First-principles data

Formula, Space group, Theory, Remark, Result
germanium diiodide, R-3m, r²SCAN+rVV10, -, "volume of the unit cell (hexagonal axes, Z = 3) 322.9 Å³"
Al3In2N3P2, R3m, hybrid DFT (HSE06), -, "cell volume V (hexagonal axes, Z = 3) 476.7 Å³; volume per atom 15.89 Å³"
ordered Mg0.625Zn0.375S, Pm, PET-OMAD-S (machine-learned potential), -, volume of the unit cell 340.2 Å³; number of atoms in the cell 16; volume per atom 21.26 Å³
AuInO, P4/mmm, DFT (r2SCAN), doubtful: it relaxed to a cell whose proportions differ from the given one's by over 8%, unit cell volume (Z = 1) 53.17 Å³